Computed values

Ba2Gd(BO3)2Cl (space group P21/m) by r²SCAN => average second-order on-site IFC of Ba atoms 89 N/m, average second-order on-site IFC of Gd atoms 246 N/m, average second-order on-site IFC of B atoms 617 N/m, average second-order on-site IFC of O atoms 296 N/m, average second-order on-site IFC of Cl atoms 35 N/m
Zn2NiSeO6 (space group C2/c) by r²SCAN+U => average second-order on-site IFC of Zn atoms 179 N/m, average second-order on-site IFC of Ni atoms 232 N/m, average second-order on-site IFC of Se atoms 621 N/m, average second-order on-site IFC of O atoms 245 N/m
Ca3Al2Si3O12 garnet by r²SCAN => average second-order on-site IFC of Ca atoms 179 N/m, average second-order on-site IFC of Al atoms 284 N/m, average second-order on-site IFC of Si atoms 700 N/m, average second-order on-site IFC of O atoms 301 N/m
B4C (space group Cm) by r²SCAN => average second-order on-site IFC of B atoms 394 N/m, average second-order on-site IFC of C atoms 513 N/m
ThB2O5 (space group C2/c) by r²SCAN => average second-order on-site IFC of Th atoms 304 N/m, average second-order on-site IFC of B atoms 641 N/m, average second-order on-site IFC of O atoms 348 N/m
Bi2FeAlO6 (space group R3) by r²SCAN+U => average second-order on-site IFC of Bi atoms 182 N/m, average second-order on-site IFC of Fe atoms 244 N/m, average second-order on-site IFC of Al atoms 263 N/m, average second-order on-site IFC of O atoms 175 N/m
MgMnP4O12 (space group C2/c) by r²SCAN+U => average second-order on-site IFC of Mg atoms 148 N/m, average second-order on-site IFC of Mn atoms 160 N/m, average second-order on-site IFC of P atoms 1044 N/m, average second-order on-site IFC of O atoms 397 N/m
Ba2LaPaO6 (space group P21/c) by r²SCAN => average second-order on-site IFC of Ba atoms 91 N/m, average second-order on-site IFC of La atoms 190 N/m, average second-order on-site IFC of Pa atoms 466 N/m, average second-order on-site IFC of O atoms 113 N/m
MgZn2WO6 (space group R3) by r²SCAN => average second-order on-site IFC of Mg atoms 153 N/m, average second-order on-site IFC of Zn atoms 159 N/m, average second-order on-site IFC of W atoms 624 N/m, average second-order on-site IFC of O atoms 228 N/m
SrGaAsO (space group P63mc) by r²SCAN => average second-order on-site IFC of Sr atoms 105 N/m, average second-order on-site IFC of Ga atoms 194 N/m, average second-order on-site IFC of As atoms 137 N/m, average second-order on-site IFC of O atoms 158 N/m
Ba2PtH6 (space group Cmce) by r²SCAN => average second-order on-site IFC of Ba atoms 76 N/m, average second-order on-site IFC of Pt atoms 314 N/m, average second-order on-site IFC of H atoms 70 N/m
Zn2CoWO6 (space group R3) by r²SCAN+U => average second-order on-site IFC of Zn atoms 159 N/m, average second-order on-site IFC of Co atoms 162 N/m, average second-order on-site IFC of W atoms 604 N/m, average second-order on-site IFC of O atoms 221 N/m